DFT results

Na₄WO₅ (I4, No. 79) by PBEsol, harmonic -> phonon zero-point energy (ZPE) with the PBEsol functional 57.9 meV per atom, phonon entropy at 298 K calculated with the PBEsol functional 227 J/(mol K), isochoric heat capacity at T = 298 K from harmonic lattice dynamics (DFT-PBEsol) 202 J/(mol K)